First-principles data

When Na3Sm2YS6 (space group C2/m) is calculated with r2SCAN meta-GGA, the m*_DOS (electrons) is 1.4 m_e, the effective density of states in the conduction band at room temperature is 4.1e+19 cm⁻³, the E_CB2 − E_CB1 is 0.39 eV, the hole eff. mass is 1.3 m_e, the hole density-of-states effective mass is 3.0 m_e and the effective DOS Nv (T = 300 K) is 1.3e+20 cm⁻³.
When Ca2WO5 (space group Pnma) is calculated with r2SCAN meta-GGA, the m*_DOS (electrons) is 2.3 m_e, the effective density of states in the conduction band at room temperature is 8.9e+19 cm⁻³, the E_CB2 − E_CB1 is 0.00 eV, the hole eff. mass is 2.8 m_e, the hole density-of-states effective mass is 6.1 m_e and the effective DOS Nv (T = 300 K) is 3.7e+20 cm⁻³.